DFT results

Formula  Symmetry  Functional  Result
Ga$_{4}$Al$_{2}$P$_{5}$Sb  P3m1  B3PW91  unit cell volume 262.0 Å³; number of formula units Z 1; volume per atom 21.84 Å³
La$_{2}$CoVO$_{6}$  P4/mmm  PET-OMat-S (machine-learned potential)  unit cell volume (10 atoms) 120.2 Å³